When Ag2CrBr6 (space group P-1, No. 2) is calculated with r2SCAN+U+rVV10, the plasma frequency is 0.63 eV, the rms Fermi velocity is 1.14 ×10⁵ m/s, the resistivity times mean free path is 155 ×10⁻¹⁶ Ω m², the lowest plasma frequency is 0.31 eV, the highest plasma frequency is 0.88 eV and the resistivity times mean free path along best axis is 86.5 ×10⁻¹⁶ Ω m².